DFT results

According to DFT (PBEsol), NiRh3Ag2Cu6 (I4mm) (remark: another spin order may be lower) has a total spin moment of 1.35 μB per formula unit. According to r2SCAN+D4, Tb2NCl2 (P-3m1) (remark: 4f moments left out) has a magnetic moment of 0.00 μB/formula unit. According to HSE06 hybrid DFT, CsAg3Ta12O32 (P222) has a net magnetic moment of 0.00 μB/formula unit. At the r2SCAN+rVV10 level, In2SiF6 (Fm-3m) shows a magnetic moment of 0.00 μB per formula unit. At the r2SCAN+rVV10 level, Ga(NH2)F2 (Cmcm) shows a magnetic moment of 0.00 μB per formula unit. According to r2SCAN meta-GGA, Ce4NiSb4 (Immm) has a magnetic moment of 3.90 μB/formula unit. According to PW91, Mn2IrPd (C2/m) has a magnetic moment of 0.00 μB/formula unit. According to r2SCAN meta-GGA, NaLiSc2Hf4S12 (C2/m) has a total magnetic moment per formula unit of 0.00 μB. At the DFT (PBEsol) level, WMn (Cmmm) (remark: another spin order may be lower) shows a net magnetic moment per formula unit of 1.2 μB. According to PW91, L12 Fe3Ga has a net moment of 6.76 μB per formula unit. According to rev-vdW-DF2, Ge5Te6 (R-3m) has a total spin moment of 0.00 μB per formula unit. At the r2SCAN meta-GGA level, Mg2PdB2 (P63/mmc) shows a magnetic moment of 0.00 μB/formula unit.